First-principles data

Within PBE, CuZr in R3̄m is found to have a unit cell volume (hexagonal axes, 6 atoms) of 110.6 Å³ and a volume per atom of 18.43 Å³.
ZrRhTe₄ in C2/m was studied in r2SCAN+rVV10, where its unit cell volume (Z = 4) equals 673.7 Å³.
Within PET-OMat-S (machine-learned potential), Co₂LaB₂ in I4/mmm is found to have a cell volume V (10 atoms) of 132.4 Å³.
LuCoAl2 in Cmcm was studied in PBE, where its cell volume (16 atoms) equals 271.8 Å³.